Simulation summary

| compound | symmetry | system | functional | remark | result |
|---|---|---|---|---|---|
| diamond cubic silicon | Fd-3m | C–N defect pair (C_i–N_i) | HSE06 | - | net spin moment (charge 0) 1 μB; net spin moment (charge -1) 0 μB |
| α-quartz silica | P3221 | K interstitial defect (K_i) | HSE06 | the host may rearrange around K_i(-1) | net spin moment (charge -1) 0 μB |